DFT results

B1 Mn1 Sn1 [P2<sub>1</sub>/m] by optPBE-vdW → calculated energy band gap 0.00 eV
H2 In1 Mg3 [P4mm] by r2SCAN → G-modulus 28.8 GPa, Young's modulus E 72 GPa
Al1 Pd1 Y4 [F-43m] by r2SCAN → number of electrons in occupied 4d states per Y atom 2.0, DOS-weighted average of E − E<sub>F</sub> over occupied Y 4d states -1.51 eV, number of electrons in occupied 4d states per Pd atom 9.2, DOS-weighted average of E − E<sub>F</sub> over occupied Pd 4d states -3.81 eV, number of electrons in occupied 3p states per Al atom 2.4, DOS-weighted average of E − E<sub>F</sub> over occupied Al 3p states -2.14 eV
Ba1 In2 Se5 Sr1 [Pca2<sub>1</sub>] by r2SCAN → atomic volume 31.0 Å^3/atom
CrFe5Pd4 [Cmmm] by PBEsol (remark: doubtful) → electronic density of states near the Fermi level (within about 0.4 eV) 0.969 states/eV per atom, spin polarization P close to the Fermi level -31.60 %, shear modulus (VRH average) 67.17 GPa, aggregate Young's modulus Y (VRH) 180.4 GPa, highest Γ-point phonon frequency of the simulation cell 293.4 cm⁻¹, maximum spin magnetic moment on a single atom 2.453 Bohr magnetons
Al5 Cu1 Ir1 Mo1 [P3m1] by PBEsol → electronic density of states near the Fermi level (within about 0.2 eV) 0.571 states/eV per atom
Ca1 N2 Pu1 [R-3m] by r2SCAN → hull distance 0.0 meV per atom, cohesive energy 5.17 eV per atom, density 8.57 g/cm3, heat of formation with spin-orbit effects included -1.489 eV per atom
Ag8In2Ga [C2/m] by r2SCAN → elastic stiffness C46 -2.4 GPa